Computed values

## Ce1 Nb2 O8 Rb3 (P-3m1)
r2SCAN+U results
average Bader charge of Rb: 0.86 e
average Bader charge of Ce: 2.20 e
average Bader charge of Nb: 2.64 e
average Bader charge of O: -1.26 e

## CeAuSn (P63/mmc)
r2SCAN results
average Bader charge of Ce: 1.56 e
average Bader charge of Au: -1.15 e
average Bader charge of Sn: -0.40 e

## praseodymium hexaboride (Pm-3m)
r2SCAN results
average Bader charge of Pr: 1.83 e
average Bader charge of B: -0.30 e

## ScTiAs (I4/mmm)
r2SCAN results
average Bader charge of Sc: 1.45 e
average Bader charge of Ti: 0.63 e
average Bader charge of As: -2.08 e

## Al1 La2 Pt9 (Cmmm)
r2SCAN results
average Bader charge of La: 1.77 e
average Bader charge of Pt: -0.62 e
average Bader charge of Al: 2.06 e

## C32H30Cl4N4O4 (P-1)
r2SCAN+rVV10 results
average Bader charge of C: 0.19 e
average Bader charge of H: 0.10 e
average Bader charge of O: -1.24 e
average Bader charge of N: -0.84 e
average Bader charge of Cl: -0.24 e

## Te3 V1 (P21/m)
r2SCAN+rVV10 results
average Bader charge of V: 1.13 e
average Bader charge of Te: -0.38 e

## K1 Np1 O6 Pb2 (C2/m)
r2SCAN results
average Bader charge of K: 0.87 e
average Bader charge of Pb: 1.37 e
average Bader charge of Np: 2.89 e
average Bader charge of O: -1.08 e

## Cl8 Ga3 Tl1 (C2/m)
r2SCAN+rVV10 results
average Bader charge of Tl: 0.81 e
average Bader charge of Ga: 1.37 e
average Bader charge of Cl: -0.61 e

## Ba1 Mg2 O7 Ti2 (Imm2)
r2SCAN results
average Bader charge of Ba: 1.59 e
average Bader charge of Mg: 1.75 e
average Bader charge of Ti: 2.30 e
average Bader charge of O: -1.38 e

## O7 P4 S1 (P-1)
r2SCAN+rVV10 results
average Bader charge of P: 2.98 e
average Bader charge of O: -1.56 e
average Bader charge of S: -0.98 e

## Cs1 Ga1 H3 (P-1)
r2SCAN results
average Bader charge of Cs: 0.83 e
average Bader charge of Ga: 0.66 e
average Bader charge of H: -0.50 e